According to DFT-HSE06, the (001) surface of tristrontium silicate (P4/ncc) (outermost layer a half-occupied layer of Sr, subsurface O, from the bulk band edges) has a surface electron affinity (EA) of -2.74 eV.

According to DFT-r2SCAN, the (11$\bar{1}$) surface of M-gadolinium niobate (outermost layer O, subsurface Gd, from the bulk band edges) has a surface electron affinity (EA) of 1.71 eV.

At the r2SCAN+U level, the (110) surface of NiBF$_{5}$ (C2/c) (outermost layer F, subsurface B, F and F, from the bulk band edges) shows a surface electron affinity (EA) of 5.07 eV.

At the HISS+SOC level, the (100) surface of KBa2BiO5 (Immm) (8.6 Å film) shows a surface electron affinity (EA) of 1.90 eV.

According to N12, the (11$\bar{2}$0) surface of ordered Hg$_{0.6}$Zn$_{0.4}$Te (R3m) (4.5 Å slab) has a surface electron affinity (EA) of 3.29 eV.

According to DFT-r2SCAN, a (110)-oriented slab of ZrMnSrN$_{3}$ (ca. 9 Å thick, in the ordered crystal's own setting, outermost Sr sites occupied by Ba) (remark: doubtful) has an electron affinity (EA) of 2.24 eV.

According to DFT-HSE06, the (130) surface of SrLuCuSe3 (Cmcm) (ending in Cu over SrSe, from the bulk band edges) has a surface electron affinity (EA) of 2.64 eV.

According to DFT (LDA), the (010) surface of Ca2PbSnO6 (P21/c) (11.6 Å film) has a surface electron affinity (EA) of 5.44 eV.